Computed values

| Formula | Space group | Case | Functional | Remark | Result |
|---|---|---|---|---|---|
| lanthanum molybdenum oxide La6MoO12 | R-3 | vacancy on the O sublattice, on the 18f position with (x, y, z) = (0.04, 0.18, 0.89) | r²SCAN with HSE06 band edges | further charges may be stable | transition level above valence band (+2/+1) 2.52 eV; transition level below conduction band (+2/+1) 1.20 eV |
| hafnium titanium oxide Hf3TiO8 | P-1 | Cr at the Hf position, crystallographic site 2i, (x, y, z) = (0.22, 0.79, 0.77) | hybrid DFT (HSE06) | - | transition level above valence band (-1/-2) 3.75 eV; transition level below conduction band (-1/-2) 0.91 eV |